Compound & Space group & System & Method & CBM depth below vacuum [eV] \\
\hline
rhombohedral VAg$_3$Se$_3$S & R3m, No. 160 & (02$\bar{2}$1) face, terminated by 3 Ag, with Se beneath, from the bulk band edges & r2SCAN+rVV10 & 5.13 \\